Q: What does r²SCAN give for Ir2AuSn4 (R-3m)?
A: The volume of the unit cell (hexagonal axes) is 446.2 Å³ and the number of atoms in the cell is 21.

Q: What does SevenNet-0 (machine-learned potential) give for AgLaF<sub>4</sub> (P-6m2)?
A: The volume of the unit cell is 82.72 Å³ and the number of formula units Z is 1.

Q: What does GGA-PBEsol give for CoNiCu6Al4 (C2/m)?
A: The volume of the unit cell (24 atoms) is 297.7 Å³ and the volume per atom is 12.40 Å³.

Task: estimate the PET-OMat-S+D3(BJ) (machine-learned potential) result for HfZrS4 (C2/m).
Answer: volume of the unit cell 259.9 Å³ and number of atoms in the cell 12

Task: estimate the r²SCAN result for β-CrPO<sub>4</sub>.
Answer: volume of the unit cell (24 atoms) 247.0 Å³ and volume per atom 10.29 Å³

Q: What does r²SCAN give for ordered Ba<sub>0.5</sub>Sr<sub>0.5</sub>Mg (Cm)?
A: The volume of the unit cell is 312.2 Å³ and the number of atoms in the cell is 8.

Q: What does rigid-ion Morse (force field) give for BaCa<sub>3</sub>O<sub>4</sub> (C2/m)?
A: The volume of the unit cell is 242.8 Å³ and the number of formula units Z is 2.

Q: What does GGA-PBEsol give for SrTiO<sub>3</sub> (P2<sub>1</sub>/m)?
A: The volume of the unit cell is 161.2 Å³ and the number of atoms in the cell is 10.

Q: What does r2SCAN+rVV10 give for ThNbC<sub>2</sub> (R-3m)?
A: The volume of the unit cell (hexagonal axes) is 173.9 Å³ and the number of formula units Z is 3.

Task: estimate the r2SCAN+U+rVV10 result for Tl<sub>2</sub>MnVBr<sub>6</sub> (P2<sub>1</sub>/c).
Answer: volume of the unit cell (20 atoms) 567.6 Å³

Q: What does MS2 give for Tc<sub>2</sub>Al (I4/mmm)?
A: The volume of the unit cell (Z = 2) is 82.54 Å³ and the volume per atom is 13.76 Å³.

Task: estimate the HSE result for Cd<sub>3</sub>Zn<sub>2</sub>Se<sub>4</sub>Te (Imm2).
Answer: volume of the unit cell (20 atoms) 551.5 Å³

Task: estimate the r²SCAN result for K<sub>2</sub>NbRuO<sub>6</sub> (P4/mmm).
Answer: volume of the unit cell (Z = 1) 122.8 Å³

Q: What does r²SCAN give for ZnO (Pm-3n)?
A: The volume of the unit cell is 173.8 Å³ and the number of formula units Z is 6.

Q: What does r²SCAN give for In<sub>2</sub>Al<sub>5</sub>As<sub>4</sub>Sb<sub>3</sub> (R3m)?
A: The volume of the unit cell (hexagonal axes) is 1139 Å³, the number of formula units Z is 3 and the volume per atom is 27.13 Å³.

Task: estimate the GGA-PBE result for MgTaVO<sub>6</sub> (Amm2) (remark: doubtful: the cell isn't fully relaxed).
Answer: volume of the unit cell 289.8 Å³ and number of formula units Z 2

Task: estimate the r2SCAN+rVV10 result for CsMnS<sub>2</sub> (C2/m).
Answer: volume of the unit cell 468.6 Å³ and number of atoms in the cell 16

Q: What does r²SCAN give for Cu<sub>3</sub>FeSe<sub>4</sub> (Pmn2<sub>1</sub>)?
A: The volume of the unit cell (16 atoms) is 330.2 Å³.

Q: What does WC give for Ga<sub>2</sub>Te<sub>3</sub> (I4<sub>1</sub>md)?
A: The volume of the unit cell is 689.5 Å³ and the number of formula units Z is 4.

Task: estimate the PET-MAD-S 1.6 (machine-learned potential) result for Zn<sub>4</sub>CdS<sub>3</sub>Se<sub>2</sub> (R3m).
Answer: volume of the unit cell (hexagonal axes, 30 atoms) 538.9 Å³

Task: estimate the GGA-PBEsol result for FeCo2SiGe (Pmma).
Answer: volume of the unit cell (Z = 2) 118.5 Å³

Q: What does PBE+D3(BJ) give for TiCl<sub>4</sub> (P2/c)?
A: The volume of the unit cell (Z = 2) is 248.0 Å³.

Task: estimate the GGA-PBE result for SiGe3N4O2 (P1).
Answer: volume of the unit cell 137.1 Å³ and number of formula units Z 1

Task: estimate the EAM (force field) result for Zr2CuPdAl2 (C2/m).
Answer: volume of the unit cell 208.3 Å³, number of atoms in the cell 12 and volume per atom 17.36 Å³